{"compound": "TlI₃", "space_group": "C2/m", "system": "gap: HSE06, wavelength: 589, thickness: 500", "method": "an independent-particle absorption spectrum (r2SCAN+rVV10, shifted to HSE06's gap)", "theoretical blueshift of the optical absorption onset from the electronic band gap [eV]": 0.27, "variation of the optical absorption onset with polarisation [eV]": 0.22, "photovoltaic efficiency limit for an absorber thickness of 500 nm [%]": 23.3, "refractive-index anisotropy at 589 nm": 3.922}
{"compound": "CsHoS₂", "space_group": "R-3m", "method": "DFT-r2SCAN", "formation energy per atom [eV per atom]": -2.1}
{"compound": "brannerite-type ZnV₂O₆", "method": "DFT-PBEsol", "high-frequency relative permittivity": 6.03, "frequency of the softest optical mode at the Brillouin-zone center [cm^-1]": 70, "highest Γ-point phonon frequency including LO–TO splitting [cm^-1]": 956, "summed width of the hyperbolic frequency windows [cm^-1]": 634}
{"compound": "wurtzite AlP", "expt.": "AlP (zincblende, F-43m): static permittivity = 9.8 (298 K)", "method": "DFT-PBEsol", "static dielectric constant κ": 11}
{"compound": "NaNbBr₂Cl₆", "space_group": "P-1", "method": "derived from perturbation theory for the dielectric response (r2SCAN)", "difference between the two highest principal refractive indices": 0.412}
{"compound": "Rb₂LiAlF₆", "space_group": "Fm-3m", "method": "DFT-HSE06", "atomic volume [Å³/atom]": 14}
{"compound": "Zr₂InN", "space_group": "P6₃/mmc", "method": "r2SCAN+rVV10", "magnetization M [Bohr magnetons per atom]": 0.0}
{"compound": "HfZr₂Co", "space_group": "Cmcm", "method": "DFT-r2SCAN", "highest magnetic moment on any atom [μB]": 0.88, "J_s [T]": 0.00, "absolute spin polarisation at the Fermi level [%]": 0.0, "FM stabilisation energy against the most favourable competing order [meV per magnetic atom]": -32}
{"compound": "Mn2Co2RhAs", "space_group": "P-3m1", "method": "DFT-r2SCAN", "density [g/cc]": 8.95, "cohesive energy [eV per atom]": 4.29, "electronic DOS g(E_F) [per eV per atom]": 0.29}
{"compound": "NiPCl8", "space_group": "F-43m", "system": "double counting: following, kelvin: 600", "method": "PBEsol+DMFT at 600 K, paramagnetic", "theoretical energy gap of the paramagnetic state from dynamical mean-field theory [eV]": 1.7, "maximum persistent local magnetic moment along one axis in the paramagnetic state (DMFT) [μB]": 2.6, "max. local √⟨m_z²⟩ (DMFT) [μB]": 2.64}
{"compound": "BeTe", "space_group": "F-43m", "system": "under 4 GPa pressure", "expt.": "BeTe (F-43m) at ambient pressure: refractive index = 2.65 (at 589 nm); BeTe (zinc blende, F-43m) at ambient pressure: electronic permittivity = 7 (298 K, infrared reflection)", "method": "DFT-PBEsol", "average electronic part of the relative permittivity": 7.753, "n_∞ (orientational average)": 2.784, "signed birefringence (n_ε − n_ω)": 0.000}
{"compound": "SrGa₂S₄", "space_group": "I-4", "method": "r2SCAN+rVV10", "density [g/cc]": 3.53, "decomposition energy (negative if stable) [meV atom⁻¹]": 60, "cohesive energy [eV per atom]": 4.23}